Calculated properties

| Formula | Space group | Functional | Remark | Theoretical bandgap [eV] |
|---|---|---|---|---|
| K3LiPr4Pd24O32 | Imm2, No. 44 | HSE06 | 4f levels left out | 0.4 |
| Ta3V3In2 | I4mm, No. 107 | HSE06 | - | 0.0 |
| Ba2YInS5 | Cmc2_1, No. 36 | HSE06 | - | 2.7 |
| Y3Zn2Ga9 | Immm, No. 71 | r2SCAN | - | 0.0 |